Calculated properties

formula, symmetry, theory, remark, result
Pd₅Al₂Si, "Pbam, no. 55", r2SCAN, -, cell volume (16 atoms) 227.2 Å³
PbAl2HfO6, I-42m, rVV10, -, unit cell volume (Z = 2) 213.8 Å³
ScAl3N4, Pmn21, HSE06, -, cell volume V 180.0 Å³; number of formula units Z 2; volume per atom 11.25 Å³
SrS₂O₆, "R3, no. 146", rVV10, -, conventional cell volume (hexagonal axes) 506.3 Å³; number of formula units Z 3
V₃WC₄, "P4/mmm, no. 123", HSE06, -, volume of the unit cell 73.13 Å³; number of formula units Z 1
PbSi₃, "R3m, no. 160", SCAN, -, "cell volume V (hexagonal axes, Z = 3) 289.1 Å³; volume per atom 24.09 Å³"
LaBO₃, "Ama2, no. 40", r2SCAN, -, volume of the unit cell 275.8 Å³; number of atoms in the cell 20
MgTa₂O₆, "Pmn2₁, no. 31", r2SCAN, -, conventional cell volume (Z = 2) 212.0 Å³; volume per atom 11.78 Å³
BiFe2SbO6, R3, r²SCAN+U, -, volume of the conventional unit cell (hexagonal axes) 386.1 Å³; number of formula units Z 3; volume per atom 12.87 Å³
Ba₂SrO₃, "Immm, no. 71", PBEsol, -, unit cell volume 232.7 Å³; number of formula units Z 2
AgNO₃, "R-3c, no. 167", r2SCAN, -, conventional cell volume (hexagonal axes) 392.5 Å³; number of formula units Z 6
ordered Ba₀.₅Ca₀.₅Te, "R-3m, no. 166", HSE06, -, "volume of the unit cell (hexagonal axes, 12 atoms) 453.4 Å³; volume per atom 37.78 Å³"
Au₂ZnGa₂, "P-3m1, no. 164", PET-OMat-S (machine-learned potential), -, unit-cell volume 93.31 Å³; number of atoms in the cell 5
HfSeS₄, "P-1, no. 2", SevenNet-l3i5+D3(BJ) (machine-learned potential), doubtful: it relaxed to a cell whose proportions differ from the given one's by over 8%, conventional cell volume (Z = 1) 121.4 Å³
YGa2, P6/mmm, PBE, -, cell volume (Z = 1) 63.38 Å³
BaPb₂TeO₆, "R3, no. 146", r²SCANh, -, unit cell volume (hexagonal axes) 477.6 Å³; number of formula units Z 3; volume per atom 15.92 Å³
In₃AlGaN₅, "Cm, no. 8", PET-OMAD-S (machine-learned potential), -, volume of the unit cell 270.2 Å³; number of atoms in the cell 20
SrPbF₆, "P312, no. 149", rev-vdW-DF2, -, volume of the conventional unit cell (8 atoms) 147.6 Å³
SnO, "P6₃mc, no. 186", r2SCAN, -, unit cell volume 86.84 Å³; number of atoms in the cell 4
ScAlSe₃, "C2/m, no. 12", r²SCAN+rVV10, -, cell volume (20 atoms) 501.8 Å³
Pd, -, PBEsol, -, volume of the unit cell (4 atoms) 58.17 Å³
MoCoRhCu, "I-4m2, no. 119", SevenNet-l3i5 (machine-learned potential), -, unit cell volume (8 atoms) 103.5 Å³
Pb2CdV6O18, R3m, PBE+U, -, "unit cell volume (hexagonal axes, Z = 3) 1025 Å³"
CaAu₃Sn₃, "P2₁/m, no. 11", PBEsol, -, cell volume V 320.0 Å³; number of formula units Z 2; volume per atom 22.86 Å³
ordered Ge₁.₅Si₀.₅C, "Cm, no. 8", GFN1-xTB (tight binding), -, cell volume V (12 atoms) 190.8 Å³; volume per atom 15.90 Å³
ZrNb3C4, Pm-3m, r2SCAN, -, unit cell volume 93.20 Å³; number of atoms in the cell 8; volume per atom 11.65 Å³
Cd4P2Se, P-6m2, LDA, -, unit-cell volume (7 atoms) 185.5 Å³
ordered Rb₀.₅Na₀.₅H, "R-3m, no. 166", r²SCAN+rVV10, -, unit cell volume (hexagonal axes) 233.0 Å³; number of atoms in the cell 12
Zr₂NbMoS₈, "Imm2, no. 44", r²SCAN+D3(BJ), -, conventional cell volume 493.4 Å³; number of atoms in the cell 24
Al, "R-3m, no. 166", LDA, -, conventional cell volume (hexagonal axes) 816.6 Å³; number of atoms in the cell 36; volume per atom 22.68 Å³
Hg₇Al, "Fm-3m, no. 225", r2SCAN, -, cell volume V 793.7 Å³; number of atoms in the cell 32
Th₂In, "I4/mcm, no. 140", PBEsol, -, volume of the conventional unit cell 352.3 Å³; number of formula units Z 4